DFT-r2SCAN run on Zr₈C₂N₃ in C2/m, monoclinic finished: ΔE_hull = 97 meV/atom, cohesive energy E_c = 6.99 eV atom⁻¹, density of states at the Fermi energy = 0.48 per eV per atom, unrenormalised electronic heat capacity coefficient = 14.7 mJ/(mol K²), calculated density = 6.64 g/cm^3
DFT-r2SCAN run on SrNiPN in P4/nmm, tetragonal finished: ΔE_hull = 0.0 meV/atom, cohesive energy E_c = 4.69 eV atom⁻¹, density of states at the Fermi energy = 0.39 per eV per atom, unrenormalised electronic heat capacity coefficient = 3.68 mJ/(mol K²), calculated density = 5.34 g/cm^3
DFT-r2SCAN run on Co₃RhPd in Cmcm, orthorhombic finished: ΔE_hull = 77 meV/atom, cohesive energy E_c = 4.69 eV atom⁻¹, density of states at the Fermi energy = 0.75 per eV per atom, unrenormalised electronic heat capacity coefficient = 8.85 mJ/(mol K²), calculated density = 10.25 g/cm^3
DFT-r2SCAN run on iron-niobium-boron amorphous alloy (60 at.% Fe, 15 at.% Nb and 25 at.% B) (remark: a learned potential made the glass) finished: vibrational entropy at 300 K = 2.90 k_B per atom, E_ZPE = 52.2 meV/atom
DFT-r2SCAN run on KNO3 phase IV in Pnma finished: C_v(50 K) = 31.0 J/(mol K), C_v(100 K) = 57.5 J/(mol K), C_v(200 K) = 73.5 J/(mol K), C_v(298 K) = 83.5 J/(mol K), C_v(600 K) = 105.0 J/(mol K), C_v(1000 K) = 116.0 J/(mol K) [lab value: heat capacity = 23 cal/(mol K) (298 K)]
r2SCAN+rVV10 run on a-Ta₁₈.₇Sc₇.₃Ti₄.₁La₁.₆O₆₈.₃ (remark: a learned potential made the glass) finished: vibrational entropy at 300 K = 2.36 k_B per atom, E_ZPE = 71.0 meV/atom
DFT-r2SCAN run on CaCu6Al5 in Fddd finished: ΔE_hull = 0.0 meV/atom, cohesive energy E_c = 3.96 eV atom⁻¹, density of states at the Fermi energy = 0.22 per eV per atom, unrenormalised electronic heat capacity coefficient = 6.1 mJ/(mol K²), calculated density = 5.34 g/cm^3
r2SCAN+rVV10 run on amorphous Sn77Zn23 oxide (remark: a learned potential made the glass) finished: vibrational entropy at 300 K = 2.45 k_B per atom, E_ZPE = 66.8 meV/atom
DFT-r2SCAN run on CrNi5Rh2 in I4/mmm finished: ΔE_hull = 106 meV/atom, cohesive energy E_c = 4.66 eV atom⁻¹, density of states at the Fermi energy = 1.05 per eV per atom, unrenormalised electronic heat capacity coefficient = 19.68 mJ/(mol K²), calculated density = 9.75 g/cm^3
PBEsol+DMFT run on La2FeIn in P4/mmm finished: Sommerfeld constant = 18.148 mJ/(mol K²)
PBEsol+DMFT run on YCrFeCoC in Pmmm, -3% biaxial strain in the (001) plane finished: Sommerfeld constant = 32.205 mJ/(mol K²)
DFT-r2SCAN run on Sc₂Zn₂Sn in P4/mbm, tetragonal finished: ΔE_hull = 39 meV/atom, cohesive energy E_c = 3.35 eV atom⁻¹, density of states at the Fermi energy = 0.36 per eV per atom, unrenormalised electronic heat capacity coefficient = 4.20 mJ/(mol K²), calculated density = 5.79 g/cm^3, ΔE_f with SOC = -0.497 eV atom⁻¹
r2SCAN+U+rVV10 run on MnSe2I12 in C2/m finished: ΔE_hull = 100 meV/atom, density of states at the Fermi energy = 0.32 per eV per atom, unrenormalised electronic heat capacity coefficient = 11.2 mJ/(mol K²), calculated density = 4.13 g/cm^3, ΔE_f with SOC = -0.075 eV atom⁻¹
DFT-r2SCAN run on CsCa(CO3)F in P-62m finished: C_v(50 K) = 36.4 J/(mol K), C_v(100 K) = 77.7 J/(mol K), C_v(200 K) = 112.0 J/(mol K), C_v(298 K) = 128.1 J/(mol K), C_v(600 K) = 153.3 J/(mol K), C_v(1000 K) = 165.2 J/(mol K)
DFT-r2SCAN run on Ir₂In₂Ga in Immm, orthorhombic finished: ΔE_hull = 0.0 meV/atom, cohesive energy E_c = 4.74 eV atom⁻¹, density of states at the Fermi energy = 0.35 per eV per atom, unrenormalised electronic heat capacity coefficient = 4.10 mJ/(mol K²), calculated density = 12.71 g/cm^3, ΔE_f with SOC = -0.349 eV atom⁻¹
DFT-r2SCAN run on PtRh₅S₈ in F-43m, cubic finished: ΔE_hull = 78 meV/atom, cohesive energy E_c = 4.57 eV atom⁻¹, density of states at the Fermi energy = 0.54 per eV per atom, unrenormalised electronic heat capacity coefficient = 17.8 mJ/(mol K²), calculated density = 6.74 g/cm^3, ΔE_f with SOC = -0.531 eV atom⁻¹
DFT-r2SCAN run on Rh2ZnSn in P4/mmm finished: ΔE_hull = 45 meV/atom, cohesive energy E_c = 4.39 eV atom⁻¹, density of states at the Fermi energy = 0.30 per eV per atom, unrenormalised electronic heat capacity coefficient = 2.80 mJ/(mol K²), calculated density = 10.79 g/cm^3, ΔE_f with SOC = -0.481 eV atom⁻¹
DFT-r2SCAN run on LaRhSn in P-62m, hexagonal finished: superconducting gap Δ = 1.2 meV, spread in the pairing gap Δ = 35 %, London penetration depth λ_L = 100 nm, coherence length ξ = 22 nm, phonon-enhanced Sommerfeld coefficient = 14 mJ/(K² mol of formula units), density of states at the Fermi level for both spins = 1.01 per eV per atom [lab value: Sommerfeld coefficient = 8.79 mJ/(mol K²) (ZrNiAl type, single crystal, fit over 2-15 K, specific heat)]
DFT-r2SCAN run on elpasolite Cs2NaScF6 in Fm-3m finished: C_v(50 K) = 67 J/(mol K), C_v(100 K) = 139 J/(mol K), C_v(200 K) = 202 J/(mol K), C_v(298 K) = 225 J/(mol K), C_v(600 K) = 243 J/(mol K), C_v(1000 K) = 247 J/(mol K)
PBEsol+DMFT run on CuO2Br in R-3m, (11-20) surface, 4.7 Å film finished: Sommerfeld constant = 13.904 mJ/(mol K²)
DFT-r2SCAN run on V2MoFe in P4/mmm finished: ΔE_hull = 39 meV/atom, cohesive energy E_c = 4.99 eV atom⁻¹, density of states at the Fermi energy = 0.62 per eV per atom, unrenormalised electronic heat capacity coefficient = 5.84 mJ/(mol K²), calculated density = 7.81 g/cm^3
DFT-r2SCAN run on Co₄Ni₁₅Ir in P4/mmm, tetragonal finished: ΔE_hull = 30 meV/atom, cohesive energy E_c = 4.77 eV atom⁻¹, density of states at the Fermi energy = 1.05 per eV per atom, unrenormalised electronic heat capacity coefficient = 49.2 mJ/(mol K²), calculated density = 10.02 g/cm^3, ΔE_f with SOC = 0.017 eV atom⁻¹
DFT-r2SCAN run on Y₆MnSn₂S₁₄ in P3, trigonal finished: C_v(50 K) = 140 J/(mol K), C_v(100 K) = 320 J/(mol K), C_v(200 K) = 476 J/(mol K), C_v(298 K) = 524 J/(mol K), C_v(600 K) = 561 J/(mol K), C_v(1000 K) = 568 J/(mol K)
DFT-PBEsol run on TiRuNiAl in F-43m finished: minimum optical phonon frequency ω_min at the Γ point (imaginary modes negative) = 196.8 1/cm, orientation-averaged linear thermal expansion coefficient α_L(300 K) = 8.366 ×10⁻⁶ K⁻¹, Grüneisen γ(300 K) = 1.742, isobaric heat capacity at room temperature = 93.16 J/(mol K), S at 298.15 K = 106.72 J/(mol K)